DFT results

Mg4Sb2O9 in P-3c1
functional: r2SCAN
density: 4.98 g/cm³
energy above competing phases: -13 meV/atom
cohesive energy: 4.87 eV/atom

Rh3Zn2MgO8 in No. 166
functional: r2SCAN
magnetic moment: 0.00 μB/atom

PtIrSi in No. 216, Ge dopant on a Si site, 1/8 substitution
functional: r2SCAN
substitution energy: 1.37 eV

ordered Mg0.25Cd0.5Zn0.25Se in No. 160
functional: PBEsol
electron effective mass: 0.09 m_e

Zr3SSe5 in No. 156
functional: r²SCAN+rVV10
lowest optical phonon at the zone centre (negative if imaginary): 21.31 cm⁻¹

ZnMg2Ca3 in No. 123
functional: r2SCAN
interband ε2 (0.5 eV): 41
interband ε2 (0.75 eV): 11
interband ε2 (1 eV): 5.4
interband ε2 (1.25 eV): 7.2
interband ε2 (1.5 eV): 10
interband ε2 (2 eV): 9.3

MgMn2O4 in I41/amd, at 600 K
functional: r²SCAN+U
frequency below which heat is carried in 100 nm grains (50%): 103 cm-1
frequency below which heat is carried in 100 nm grains (90%): 395 cm-1

FeNiNa2F7 weberite
functional: r²SCAN+U
remark: has imaginary modes; without LO-TO splitting
highest zone-center phonon: 582 cm-1

Lu2BaO4 in No. 62
functional: an independent-particle absorption spectrum (r²SCAN, shifted to HSE06's gap)
long-wave birefringence by independent particles: 0.023
spread of the onset of absorption between polarisations: 0.17 eV
long-wave refractive index by independent particles: 1.97
electronic permittivity by independent particles: 3.90
absorption coefficient at 589 nm: 0.00 per μm
birefringence at 589 nm, if that lies below the direct gap: 0.025

MnVZr in No. 74
functional: r2SCAN
elastic constant (C44): 49.1 GPa
elastic constant (C55): 56.3 GPa
elastic constant (C66): 51.3 GPa

Bi2AsS2 in No. 12, Br dopant on a S site, 4i, frac. coords. 0.47 0 0.76, growth conditions minimizing the defect's E_form
functional: r²SCAN+rVV10 with HSE06 band edges
formation energy with Fermi level at valence band top (charge +1): -0.07 eV
formation energy with Fermi level at valence band top (charge 0): 0.60 eV

Y2AuSi3 in Fmmm
functional: r2SCAN
unscreened plasma energy of free electrons: 2.96 eV
least unscreened plasma energy over polarisations: 2.86 eV
lowest plasmon: 15.60 eV
sunlight absorbed by an opaque piece: 49 %
daylight through a 10 nm film: 21 %
width of hyperbolic range: 0.00 eV

Y6LaSe8 in No. 225
functional: r²SCAN+rVV10
permittivity at 633 nm (ε1): -0.48
permittivity at 633 nm (ε2): 1.6

SrAlSi2 in P-3m1
functional: r2SCAN
states at the Fermi level per eV per atom of its element (Sr 4d): 0.21
states at the Fermi level per eV per atom of its element (Al 3p): 0.024
states at the Fermi level per eV per atom of its element (Si 3p): 0.15

amorphous Si95Zr5 oxynitride with 23% N
functional: r²SCAN+rVV10
remark: a learned potential made the glass
harmonic heat capacity (100 K): 0.222 J/(g K)
harmonic heat capacity (150 K): 0.367 J/(g K)
harmonic heat capacity (200 K): 0.492 J/(g K)
harmonic heat capacity (250 K): 0.599 J/(g K)
harmonic heat capacity (300 K): 0.689 J/(g K)
harmonic heat capacity (400 K): 0.826 J/(g K)

Sc4CBi2 in I4/mmm
functional: PET-OMat-S (machine-learned potential)
volume: 22.2 Å³/atom